{"formula": "PtRe2Se2Te4", "sg": "P-6m2", "xc": "r²SCAN", "density of states within about 0.2 eV of the Fermi level [states/eV per atom]": 0.589, "spin polarisation near the Fermi level [%]": 22.54, "largest spin moment on one atom [μB]": 0.904}
{"formula": "MoAl4", "sg": "I4/m", "xc": "optB88-vdW", "density of states within about 0.2 eV of the Fermi level [states/eV per atom]": 0.536}